Calculated properties

When SiC (3C, F-43m) at ambient pressure is measured, the Debye temperature is 1200 K (quoted as acoustic-phonon Debye temperature, approximate). When SiC (beta, F-43m) at ambient pressure is measured, the Poisson's ratio is 0.16 (ceramic, sintered, about 93% dense). When SiC (cubic, F-43m) at ambient pressure is measured, the longitudinal speed of sound is 11.2 km/s. When SiC (phase not stated) at ambient pressure is measured, the transverse speed of sound is 7.57 km/s (typical polycrystalline ceramic, density 3.16 g/cm3). When β-silicon carbide (at 20 GPa) is calculated with PBEsol, the Poisson's ratio (Hill) is 0.222, the v_L (polycrystal) is 12.71 km s⁻¹, the speed of sound (shear waves, polycrystal) is 7.599 km s⁻¹ and the Debye temperature (elastic) is 1180 K.